Calculated properties

Crystal  Space group  System  Functional  Remark  Result  experimental value
Ga2 Ge5 La5  C2/m  -  DFT-r2SCAN  -  mean atomic volume 26 Å^3/atom  -
C$_7$H$_{13}$NO$_8$  P2$_1$  -  r2SCAN + spin-orbit coupling  -  VB spin splitting 0.00 meV; SOC-induced conduction-band spin splitting 0.00 meV  -
TiW(100) [Fd$\bar{3}$m] [bcc (100)] on top of SnO$_2$(100) [P4$_2$/mnm]  -  -  r2SCAN+rVV10 with HSE06 band edges  this method failed a lab check: a barrier's change between two metals on one substrate  n-type Schottky barrier height -0.718 eV; p-type Schottky barrier height 3.57 eV  -
Ga1 Pd1 Zr1  P6$_3$/mmc  -  DFT-r2SCAN  -  Zr 4d PDOS per atom integrated over occupied states 3.0; normalized first moment of the occupied Zr 4d projected density of states about E$_F$ -2.31 eV; Pd 4d PDOS per atom integrated over occupied states 9.2; normalized first moment of the occupied Pd 4d projected density of states about E$_F$ -3.71 eV; Ga 4s PDOS per atom integrated over occupied states 1.2; normalized first moment of the occupied Ga 4s projected density of states about E$_F$ -6.86 eV  -
Pt2 Rh1 Ru1  I$\bar{4}$m2  -  DFT-r2SCAN  -  electronic density of states N(E$_F$) with SO coupling 1.07 per eV per atom; cohesive energy E$_c$ including the spin-orbit interaction 5.42 eV/atom  -
Al1 In2 N3  P3m1  pressure: 5 GPa  B1WC  -  mean atomic volume 13 Å^3/atom  -
Ag2 O1  Cmcm  -  DFT-r2SCAN  -  electron effective mass m$_e$* along the a direction 0.59 m_0; electron effective mass along [001] 1.1 m_0; electron effective mass along the b axis 2.6 m_0  Ag2 O1 (Pn-3m): electron mass 0.7 m_e
C2 Hf1 N4  Pbcn  CB electrons  r2SCAN + spin-orbit coupling  -  300 K Seebeck coefficient when doped to 1e+18 carriers per cubic centimeter -532 μV K⁻¹; 300 K Seebeck coefficient when doped to 1e+19 carriers per cubic centimeter -336 μV K⁻¹; 300 K Seebeck coefficient when doped to 1e+20 carriers per cubic centimeter -167 μV K⁻¹; 300 K Seebeck coefficient when doped to 1e+21 carriers per cubic centimeter -85 μV K⁻¹  -
Ba1 Ga2 Se4  Cccm  temperature: 300  DFT-HSE06  -  lattice thermal conductivity along the most conductive direction at room temperature from the Boltzmann transport equation with HSE06 3.72 W/m·K; mean phonon thermal conductivity κ$_{ph}$ at room temperature for isotopically pure material (Boltzmann transport, HSE06) 2.09 W/m·K; 4-phonon scattering normalised by total scattering for heat-transporting modes at room temperature (phonon Boltzmann equation, HSE06 hybrid DFT) 9.2 %; Λ$_{50}$ at room temperature (phonon BTE, HSE06) 18.9 nm; κ$_{lat}$ (a axis, 300 K, HSE06 BTE) 3.72 W/m·K; phononic thermal conductivity κ$_{ph}$ parallel to the crystallographic b axis at room temperature from the BTE at the HSE06 level 1.27 W/m·K  -
Mo1 O6 Te1 Zn1  P2$_1$2$_1$2  CB electrons  HSE06 + spin-orbit coupling  -  900 K Seebeck coefficient when doped to 1e+18 carriers per cubic centimeter -777 μV K⁻¹; 900 K Seebeck coefficient when doped to 1e+19 carriers per cubic centimeter -578 μV K⁻¹; 900 K Seebeck coefficient when doped to 1e+20 carriers per cubic centimeter -381 μV K⁻¹; 900 K Seebeck coefficient when doped to 1e+21 carriers per cubic centimeter -188 μV K⁻¹  -
Li3 Mn1 O12 Sb4  P1  -  r2SCAN+U  -  magnitude of the Mn spin magnetic moment with spin-orbit coupling 4.12 μ_B  -
Hf6Ni2S  C2/m  -  DFT-r2SCAN  -  EFG tensor eigenvalue V$_{zz}$ for Ni 6.37 ×10²¹ V/m²; η$_Q$(Ni) 0.26; modulus of the nickel nuclear quadrupole coupling e²Qq/h 25.0 MHz; position of the highest-frequency peak in the nickel NQR spectrum 12.6 MHz; EFG tensor eigenvalue V$_{zz}$ for S -0.95 ×10²¹ V/m²; η$_Q$(S) 0.99  -
Ca2MgZn9  R-3m  -  DFT-r2SCAN  -  density of states at the Fermi energy 0.38 per eV per atom  -
TiNiSn(100) [F$\bar{4}$3m]/Ba$_2$ZrO$_4$(001) [I4/mmm]  -  -  r2SCAN+rVV10  -  W$_{sep}$ 1.32 J/m2; minimum distance across the interface d$_{min}$ 1.84 angstrom; interface dipole 2.12 eV  -
H2 I1 Pr1  R$\bar{3}$m  -  r2SCAN+rVV10  -  ΔE$_f$ -1.1 eV/atom  -
As2 Cs2 Ge1  Ibam  barium replacing cesium, 12.5% Ba doping  rSCAN  -  net spin magnetic moment per cell 0.999 μ_B; largest single-site spin moment (m$_{max}$) 0.062 μ_B  -
SrAg9Al2  I41/amd  -  DFT-r2SCAN  -  plasma frequency 4.10 eV; rms band velocity at the Fermi level 5.78 ×10⁵ m/s; ρλ 18.8 ×10⁻¹⁶ Ω m²; plasma frequency along the direction where it is lowest 3.93 eV; Drude plasma energy (maximum over directions) 4.42 eV; figure of merit ρλ along the optimal transport axis 16.5 ×10⁻¹⁶ Ω m²  -
RbAlAsH  P63mc  -  MACE-MPA-0+D3(BJ) (machine-learned potential)  -  second-order elastic constant C$_{44}$ 22.37 GPa; polycrystalline Poisson's ratio ν (Hill average) 0.267; longitudinal wave velocity of the polycrystalline aggregate 4.395 km/s; transverse sound velocity v$_t$ of the polycrystalline aggregate 2.478 km/s; Debye temperature derived from elastic moduli 290.1 K  -
F4 Te1  P2$_1$2$_1$2$_1$  -  r2SCAN+rVV10  -  m$_h$* along b 1.2 m_0; m$_h$* along a 3.4 m_0; hole effective mass along c 3.5 m_0  -
Ga4 Sn4 Sr3  Immm  -  DFT-r2SCAN  -  mean interband ε″ (800–2500 nm) 22  -
Br6 K2 La1 Rb1  R3  -  r2SCAN+D3(BJ)  -  mean high-frequency relative permittivity 2.548; directionally averaged long-wavelength refractive index 1.596; double refraction (n$_e$ − n$_o$) -0.003  -
Ac2 Hg1 Ir1  R$\bar{3}$m  -  DFT-r2SCAN  -  bare intraband plasma frequency ħω_p 3.72 eV; lowest plasmon excitation energy 11.10 eV; −ε′/ε″ (633 nm) 0.35; opaque-surface solar absorptance α$_{sol}$ 40 %; visible light transmittance of a 10 nm film 29 %; bandwidth of hyperbolic dispersion 0.00 eV  -
Ce2 K1 Nb1 O6  C2/m  -  DFT-HSE06  -  computed lowest direct bandgap 2.87 eV  -
Cu5 Hf1 Pd6  Cmmm  -  DFT-r2SCAN  -  ⟨q$_{Bader}$⟩(Hf) 1.83 e; ⟨q$_{Bader}$⟩(Pd) -0.44 e; ⟨q$_{Bader}$⟩(Cu) 0.17 e  -
Au3 Bi2 Pd2  P$\bar{1}$  -  DFT-r2SCAN  -  mean atomic volume 20 Å^3/atom  -
Mo2 S1 Se3  P3m1  molybdenum monovacancy, 1b position, (x, y, z) = (1/3, 2/3, 0.49), growth chemical potentials giving the defect its lowest E$_{form}$  r2SCAN+rVV10 with HSE06 band edges  -  energy of formation for net charge -4 with the electron chemical potential at the VBM 7.86 eV  -
Cu3 Ti2  P4/nmm  +2.4% isotropic strain within the (001) plane  EAM (force field)  -  E$_{strain}$ 3.437 meV atom⁻¹; mean in-plane normal stress in the tension-positive convention 1.680 GPa  -
calcite-type MgCO$_3$  -  magnesium monovacancy, at the allowed chemical potentials that minimize its formation energy  r2SCAN with HSE06 band edges  further charges may be stable  ΔH$_f$ (E$_F$ = E$_{VBM}$ + E$_g$/2) 0.98 eV  -
C$_4$H$_{12}$Br$_4$FeP  F$\bar{4}$3m  +2% isotropic strain within the (001) plane  rVV10  without LO-TO splitting  maximum zone-center phonon frequency (no LO-TO splitting) 3046 1/cm  -
Zr$_3$O(0001) [R$\bar{3}$c]/InGaN$_2$(010) [Pmc2$_1$] [wurtzite (10-10)]  -  -  r2SCAN+rVV10  -  minimum distance across the interface d$_{min}$ 2.04 angstrom; interface dipole 0.0397 eV  -
C$_{13}$H$_{13}$N$_3$O$_2$  P2$_1$  -  r2SCAN+rVV10  -  hole effective mass m$_h$* at 10° to the [101] axis 15 m_0; m$_h$* along b 24 m_0  -
Au1 Mg1 O2  Cmmm  -  HSE06 + spin-orbit coupling  -  c-axis electrical conductivity per relaxation time σ/τ of the undoped material at room temperature 0.0069 ×10¹⁸ per Ω m s; c-axis electrical conductivity per relaxation time σ/τ of the undoped material at 600 K 0.65 ×10¹⁸ per Ω m s; c-axis electrical conductivity per relaxation time σ/τ of the undoped material at 900 K 3.5 ×10¹⁸ per Ω m s  -